Computed values

compound  space group  case  method  remark  result  measured
Y6ReO12  R-3  -  r2SCAN shifted to the HSE06 gap  -  n(E ⊥ c) at 589 nm 2.09; n (E ∥ c, λ = 589 nm) 2.06  -
Pb3SnTe4 (lead tin telluride)  Pmn21  -  r2SCAN+rVV10  -  spontaneous polarisation 11.7 μC/cm²; upper-bound estimate of the polarization reversal barrier Eb 1.1 meV/atom; polar double-well depth (upper bound) 1.1 meV/atom; upper limit of the intrinsic coercive field 0.6 MV/cm; total-energy difference E(nonpolar reference) − E(polar) 1.1 meV/atom  -
BeZnPb2As4 (beryllium zinc lead arsenide)  I-4  -  Boltzmann equation in r2SCAN  without scattering by electrons  κL anisotropy (max/min) at 300 K from the r²SCAN phonon BTE 1.18; lowest directional κL at 300 K (r2SCAN, phonon BTE) 8.71 W/(m K); directionally averaged lattice thermal conductivity κL at 300 K from the r2SCAN phonon BTE 9.75 W/(m K)  -
Na5AgO4 (sodium silver oxide)  C2/m  -  DFT (r2SCAN)  -  Ag–O nearest-neighbor distance 2.04 Å; Na–O nearest-neighbor distance 2.26 Å  -
C20H14Cl6Hg3N4  P-1  -  hybrid DFT (HSE06)  -  computed electronic band gap 2.5 eV  -
β-NaCaAlF6  -  -  DFT (r2SCAN)  -  ε(0) 6  -
ordered Ba0.5Sr0.5BiO3  P21  -  HSE06 with spin–orbit coupling  -  conductivity-to-relaxation-time ratio (undoped, most conductive direction, 600 K) 0.00057 ×10¹⁸ per Ω m s; conductivity-to-relaxation-time ratio (undoped, most conductive direction, 900 K) 0.026 ×10¹⁸ per Ω m s; undoped electrical conductivity normalised by relaxation time τ (second principal axis, 600 K) 0.00055 ×10¹⁸ per Ω m s; undoped electrical conductivity normalised by relaxation time τ (second principal axis, 900 K) 0.025 ×10¹⁸ per Ω m s; relaxation-time-normalized conductivity at 600 K (undoped, third-highest principal value) 0.00036 ×10¹⁸ per Ω m s; relaxation-time-normalized conductivity at 900 K (undoped, third-highest principal value) 0.018 ×10¹⁸ per Ω m s  -
ordered Ba0.5Sr0.5In2  Imm2  -  DFT (r2SCAN)  -  reflectivity for light of wavelength 450 nm 65 %; reflectivity for light of wavelength 550 nm 63 %; reflectivity for light of wavelength 633 nm 60 %; reflectivity for light of wavelength 650 nm 58 %  -
Mn9Co4Po3  Cmmm  -  DFT (r2SCAN)  -  μ_0M (r2SCAN) 0.00 T  -
NiRuF6 (nickel ruthenium fluoride)  P312  -  DFT (r2SCAN)  -  average volume per atom 12 A^3/atom  -
ordered BiSI0.25Cl0.75  P3m1  -  rVV10  doubtful  hole effective mass mh* harmonically averaged over directions 1.018 mₑ  -
intermetallic Sc4AuAl12  Im-3m  -  DFT (r2SCAN)  -  Drude plasma energy ħΩ_p 3.21 eV; root mean square (RMS) electron velocity on the Fermi surface 4.67 ×10⁵ m/s; figure of merit ρ0λ 24.3 ×10⁻¹⁶ Ω m²  -
Ga4SnTe9  P4  temperature: 300  Boltzmann equation in PET-MAD, on a structure that the potential relaxed and DFT didn't  -  off-diagonal share of the lattice thermal conductivity at 300 K in an MLIP-based BTE calculation 4.40 %; four-phonon scattering rate normalized to the total rate for heat-carrying phonons at 300 K (BTE with MLP force constants) 8.8 %; phonon MFP at 50% of cumulative κL at 300 K from the Boltzmann transport equation with an MLIP 43.4 nm; lattice thermal conductivity κa at 300 K (Boltzmann transport, ML potential) 1.32 W/(m K); κL along b at 300 K (BTE, MLIP) 1.32 W/(m K); c-axis κ_lat at 300 K from Boltzmann transport with a machine-learned force field 2.21 W/(m K)  -
RbLiMoO4  Cc  interstitial H  r2SCAN with HSE06 band edges  -  unpaired-electron count n_unp at a net charge of +1 0.00; unpaired-electron count n_unp at a net charge of 0 1; unpaired-electron count n_unp at a net charge of -1 0.00  -
LiGaPaBr6 (lithium gallium protactinium bromide)  P-31c  -  hybrid DFT (HSE06)  -  computed direct band gap 3.29 eV  -
intermetallic Ti2RuIr  P4/mmm  -  DFT (r2SCAN)  -  number of electrons in occupied 3d states per Ti atom 2.8; Ti 3d-band center vs. EF (occupied states) -3.25 eV; number of electrons in occupied 4d states per Ru atom 7.4; Ru 4d-band center vs. EF (occupied states) -3.42 eV; number of electrons in occupied 5d states per Ir atom 8.0; Ir 5d-band center vs. EF (occupied states) -4.14 eV  -
CuAlTeSe  Cc  substitutional silicon on the aluminum site (Si_Al)  r2SCAN with HSE06 band edges  -  unpaired-electron count n_unp at a net charge of +1 0.00; unpaired-electron count n_unp at a net charge of 0 1; unpaired-electron count n_unp at a net charge of -1 0.00  -
Y2LuAlO6 (yttrium lutetium aluminum oxide)  R-3  -  PET-OMat-S (machine-learned potential)  -  lowest optical phonon frequency at Γ (imaginary shown as negative) 127.9 cm⁻¹; Tr(κL)/3 at 300 K 5.873 W/(m K); lattice contribution to the thermal conductivity normal to the c axis at 300 K 5.941 W/(m K); lattice thermal conductivity in the c direction at 300 K 5.738 W/(m K); mean κ_lat of the monoisotopic crystal at T = 300 K 5.874 W/(m K)  -
Bi6GeSe10  R-3m  (0001) surface, ending in Se over Bi, Se, Bi, Se, Se, Bi, Se and Ge, from the bulk band edges  hybrid DFT (HSE06)  -  conduction band minimum below the vacuum level 5.0 eV  -
BaSrTc2O6  P63/mmc  -  hybrid DFT (HSE06)  -  largest site-resolved magnetic moment 1.50 μB; saturation magnetization 0.00 T  -
intermetallic MnPt5  P2/m  -  DFT (PBEsol)  -  magnetic moment per atom 0.8 μ_B/atom  -
intermetallic La2ScPt4Sn3  P-4m2  -  DFT (r2SCAN)  -  position of the reflectivity dip 430 nm; reflectance at the dip 37 %  -
CdS  P63mc  -  hybrid DFT (HSE06)  -  high-frequency dielectric constant 5.12; refr. index 2.26; linear birefringence 0.006; sub-bandgap reflectance 0.150; electronic polarizability αe 6.92 Å³ per formula unit  CdS (greenockite): refractive index 2.43 (at 671 nm, lithium light); CdS (hexagonal, P63mc): size of the birefringence 0.023 (at 589 nm); CdS (wurtzite, P63mc): electronic permittivity 5.32 (298 K)
Sc2RuAuC (scandium ruthenium gold carbide)  P4/mmm  -  DFT (r2SCAN)  -  enthalpy of formation -0.7 eV per atom  -